r²SCAN with spin–orbit coupling gives holes in magnesium aluminium hydride [P-3m1, no. 164] a Seebeck coefficient α for a doping density of 1e+18/cm³ at 600 K of 792 uV/K, a Seebeck coefficient α for a doping density of 1e+19/cm³ at 600 K of 593 uV/K, a Seebeck coefficient α for a doping density of 1e+20/cm³ at 600 K of 396 uV/K and a Seebeck coefficient α for a doping density of 1e+21/cm³ at 600 K of 206 uV/K.